Calculated properties

Sr2(BO3)Br (space group P-3m1); r²SCAN; bulk/shear modulus ratio: 1.83; longitudinal wave speed c_L: 4.79 km/s; speed of sound (transverse waves): 2.70 km/s; average elastic wave velocity v_m: 3.00 km/s; Debye characteristic temperature: 340 K; minimum lattice thermal conductivity: 0.82 W/m-K
CaLaMnCrO6 (space group No. 7); r2SCAN+U; bulk/shear modulus ratio: 1.83; longitudinal wave speed c_L: 7.61 km/s; speed of sound (transverse waves): 4.28 km/s; average elastic wave velocity v_m: 4.76 km/s; Debye characteristic temperature: 636 K; minimum lattice thermal conductivity: 1.8 W/m-K
MnScInBr6 (space group No. 149); r2SCAN+U+rVV10; bulk/shear modulus ratio: 2.68; longitudinal wave speed c_L: 2.73 km/s; speed of sound (transverse waves): 1.36 km/s; average elastic wave velocity v_m: 1.53 km/s; Debye characteristic temperature: 144 K; minimum lattice thermal conductivity: 0.30 W/m-K
C8H14CuO12 (space group No. 4); r2SCAN+rVV10; bulk/shear modulus ratio: 2.47; longitudinal wave speed c_L: 4.50 km/s; speed of sound (transverse waves): 2.31 km/s; average elastic wave velocity v_m: 2.59 km/s; Debye characteristic temperature: 377 K; minimum lattice thermal conductivity: 1.2 W/m-K
LaSc4Al5 (space group No. 123); r²SCAN (remark: metallic, and in good metals electrons carry most of the heat); bulk/shear modulus ratio: 1.82; longitudinal wave speed c_L: 5.90 km/s; speed of sound (transverse waves): 3.33 km/s; average elastic wave velocity v_m: 3.70 km/s; Debye characteristic temperature: 401 K; minimum lattice thermal conductivity: 0.93 W/m-K
Zr3Sb (space group No. 82); r²SCAN (remark: metallic, and in good metals electrons carry most of the heat); bulk/shear modulus ratio: 2.11; longitudinal wave speed c_L: 5.04 km/s; speed of sound (transverse waves): 2.72 km/s; average elastic wave velocity v_m: 3.03 km/s; Debye characteristic temperature: 317 K; minimum lattice thermal conductivity: 0.72 W/m-K
ferruccite (NaBF4) (space group Cmcm); r²SCAN; bulk/shear modulus ratio: 2.03; longitudinal wave speed c_L: 4.29 km/s; speed of sound (transverse waves): 2.34 km/s; average elastic wave velocity v_m: 2.61 km/s; Debye characteristic temperature: 343 K; minimum lattice thermal conductivity: 0.97 W/m-K
BaMg2PtAg (space group No. 107); r²SCAN (remark: metallic, and in good metals electrons carry most of the heat); bulk/shear modulus ratio: 2.58; longitudinal wave speed c_L: 3.38 km/s; speed of sound (transverse waves): 1.71 km/s; average elastic wave velocity v_m: 1.91 km/s; Debye characteristic temperature: 196 K; minimum lattice thermal conductivity: 0.45 W/m-K
SnNb6S8 (space group No. 147); r²SCAN (remark: metallic, and in good metals electrons carry most of the heat); bulk/shear modulus ratio: 1.64; longitudinal wave speed c_L: 5.76 km/s; speed of sound (transverse waves): 3.34 km/s; average elastic wave velocity v_m: 3.71 km/s; Debye characteristic temperature: 420 K; minimum lattice thermal conductivity: 1.0 W/m-K
Cu2C2N3H2Br2 (space group No. 15); r²SCAN; bulk/shear modulus ratio: 3.44; longitudinal wave speed c_L: 3.22 km/s; speed of sound (transverse waves): 1.48 km/s; average elastic wave velocity v_m: 1.66 km/s; Debye characteristic temperature: 203 K; minimum lattice thermal conductivity: 0.58 W/m-K
HfZr2RhAu2Al3 (space group No. 38); r²SCAN (remark: metallic, and in good metals electrons carry most of the heat); bulk/shear modulus ratio: 2.10; longitudinal wave speed c_L: 5.09 km/s; speed of sound (transverse waves): 2.75 km/s; average elastic wave velocity v_m: 3.07 km/s; Debye characteristic temperature: 349 K; minimum lattice thermal conductivity: 0.86 W/m-K
BiRuO4 (space group C2/c); r²SCAN; bulk/shear modulus ratio: 1.63; longitudinal wave speed c_L: 4.75 km/s; speed of sound (transverse waves): 2.76 km/s; average elastic wave velocity v_m: 3.06 km/s; Debye characteristic temperature: 393 K; minimum lattice thermal conductivity: 1.1 W/m-K
C12H14CoF2N2O8 (space group C2/m); r2SCAN+rVV10; bulk/shear modulus ratio: 2.96; longitudinal wave speed c_L: 4.20 km/s; speed of sound (transverse waves): 2.03 km/s; average elastic wave velocity v_m: 2.28 km/s; Debye characteristic temperature: 325 K; minimum lattice thermal conductivity: 1.1 W/m-K
Mg8Pd2Au (space group No. 12); r²SCAN (remark: metallic, and in good metals electrons carry most of the heat); bulk/shear modulus ratio: 2.45; longitudinal wave speed c_L: 4.25 km/s; speed of sound (transverse waves): 2.18 km/s; average elastic wave velocity v_m: 2.45 km/s; Debye characteristic temperature: 273 K; minimum lattice thermal conductivity: 0.67 W/m-K
Ta4CoC2 (space group Cmcm); r²SCAN (remark: metallic, and in good metals electrons carry most of the heat); bulk/shear modulus ratio: 1.95; longitudinal wave speed c_L: 5.58 km/s; speed of sound (transverse waves): 3.08 km/s; average elastic wave velocity v_m: 3.43 km/s; Debye characteristic temperature: 432 K; minimum lattice thermal conductivity: 1.2 W/m-K
KBC9N3F5 (space group No. 14); r²SCAN; bulk/shear modulus ratio: 2.49; longitudinal wave speed c_L: 3.09 km/s; speed of sound (transverse waves): 1.58 km/s; average elastic wave velocity v_m: 1.77 km/s; Debye characteristic temperature: 215 K; minimum lattice thermal conductivity: 0.58 W/m-K
Hf3MnRh2 (space group No. 123); r²SCAN (remark: metallic, and in good metals electrons carry most of the heat); bulk/shear modulus ratio: 2.65; longitudinal wave speed c_L: 4.59 km/s; speed of sound (transverse waves): 2.30 km/s; average elastic wave velocity v_m: 2.58 km/s; Debye characteristic temperature: 301 K; minimum lattice thermal conductivity: 0.79 W/m-K
Y3Ni2Sn4 (space group No. 12); r²SCAN (remark: metallic, and in good metals electrons carry most of the heat); bulk/shear modulus ratio: 1.97; longitudinal wave speed c_L: 4.46 km/s; speed of sound (transverse waves): 2.45 km/s; average elastic wave velocity v_m: 2.73 km/s; Debye characteristic temperature: 288 K; minimum lattice thermal conductivity: 0.65 W/m-K
low-temperature tetragonal La2NiO4; r2SCAN+U; bulk/shear modulus ratio: 2.50; longitudinal wave speed c_L: 5.49 km/s; speed of sound (transverse waves): 2.81 km/s; average elastic wave velocity v_m: 3.14 km/s; Debye characteristic temperature: 391 K; minimum lattice thermal conductivity: 1.1 W/m-K
cesium chlorochromate (space group No. 62); r²SCAN; bulk/shear modulus ratio: 1.97; longitudinal wave speed c_L: 2.63 km/s; speed of sound (transverse waves): 1.45 km/s; average elastic wave velocity v_m: 1.61 km/s; Debye characteristic temperature: 172 K; minimum lattice thermal conductivity: 0.39 W/m-K
Y5ZrRh6 (space group Immm); r²SCAN (remark: metallic, and in good metals electrons carry most of the heat); bulk/shear modulus ratio: 3.75; longitudinal wave speed c_L: 4.53 km/s; speed of sound (transverse waves): 2.01 km/s; average elastic wave velocity v_m: 2.27 km/s; Debye characteristic temperature: 251 K; minimum lattice thermal conductivity: 0.66 W/m-K
Mg2ZnO3 (space group No. 9); r²SCAN; bulk/shear modulus ratio: 2.82; longitudinal wave speed c_L: 7.18 km/s; speed of sound (transverse waves): 3.53 km/s; average elastic wave velocity v_m: 3.96 km/s; Debye characteristic temperature: 517 K; minimum lattice thermal conductivity: 1.5 W/m-K
ScNiPt2 (space group No. 123); r²SCAN (remark: metallic, and in good metals electrons carry most of the heat); bulk/shear modulus ratio: 2.03; longitudinal wave speed c_L: 4.86 km/s; speed of sound (transverse waves): 2.65 km/s; average elastic wave velocity v_m: 2.95 km/s; Debye characteristic temperature: 359 K; minimum lattice thermal conductivity: 0.94 W/m-K
Y3IrPt2In3 (space group No. 189); r²SCAN (remark: metallic, and in good metals electrons carry most of the heat); bulk/shear modulus ratio: 3.44; longitudinal wave speed c_L: 3.90 km/s; speed of sound (transverse waves): 1.79 km/s; average elastic wave velocity v_m: 2.01 km/s; Debye characteristic temperature: 215 K; minimum lattice thermal conductivity: 0.54 W/m-K
C10H14Cd2Cl4CuN4O8 (space group No. 2); r2SCAN+rVV10; bulk/shear modulus ratio: 2.66; longitudinal wave speed c_L: 3.65 km/s; speed of sound (transverse waves): 1.83 km/s; average elastic wave velocity v_m: 2.05 km/s; Debye characteristic temperature: 267 K; minimum lattice thermal conductivity: 0.78 W/m-K
MnRhZn2 (space group No. 225); r²SCAN (remark: metallic, and in good metals electrons carry most of the heat); bulk/shear modulus ratio: 2.63; longitudinal wave speed c_L: 4.99 km/s; speed of sound (transverse waves): 2.51 km/s; average elastic wave velocity v_m: 2.81 km/s; Debye characteristic temperature: 351 K; minimum lattice thermal conductivity: 0.98 W/m-K
Ru2ZrSn (space group P4/mmm); r²SCAN (remark: metallic, and in good metals electrons carry most of the heat); bulk/shear modulus ratio: 2.04; longitudinal wave speed c_L: 5.73 km/s; speed of sound (transverse waves): 3.12 km/s; average elastic wave velocity v_m: 3.48 km/s; Debye characteristic temperature: 406 K; minimum lattice thermal conductivity: 1.0 W/m-K
C16H16N2O10Zn (space group No. 1); r2SCAN+rVV10; bulk/shear modulus ratio: 2.93; longitudinal wave speed c_L: 4.50 km/s; speed of sound (transverse waves): 2.18 km/s; average elastic wave velocity v_m: 2.45 km/s; Debye characteristic temperature: 349 K; minimum lattice thermal conductivity: 1.1 W/m-K
Ca4Ta2O9 (space group No. 165); r²SCAN; bulk/shear modulus ratio: 2.27; longitudinal wave speed c_L: 6.10 km/s; speed of sound (transverse waves): 3.21 km/s; average elastic wave velocity v_m: 3.59 km/s; Debye characteristic temperature: 450 K; minimum lattice thermal conductivity: 1.2 W/m-K
C10H14MnO9 (space group P-1); r2SCAN+rVV10; bulk/shear modulus ratio: 2.03; longitudinal wave speed c_L: 4.78 km/s; speed of sound (transverse waves): 2.61 km/s; average elastic wave velocity v_m: 2.91 km/s; Debye characteristic temperature: 423 K; minimum lattice thermal conductivity: 1.3 W/m-K
YPdAuIn (space group No. 216); r²SCAN (remark: metallic, and in good metals electrons carry most of the heat); bulk/shear modulus ratio: 5.20; longitudinal wave speed c_L: 3.58 km/s; speed of sound (transverse waves): 1.40 km/s; average elastic wave velocity v_m: 1.59 km/s; Debye characteristic temperature: 174 K; minimum lattice thermal conductivity: 0.48 W/m-K
YMg2Ga2 (space group I4/mmm); r²SCAN (remark: metallic, and in good metals electrons carry most of the heat); bulk/shear modulus ratio: 1.38; longitudinal wave speed c_L: 5.35 km/s; speed of sound (transverse waves): 3.25 km/s; average elastic wave velocity v_m: 3.59 km/s; Debye characteristic temperature: 387 K; minimum lattice thermal conductivity: 0.86 W/m-K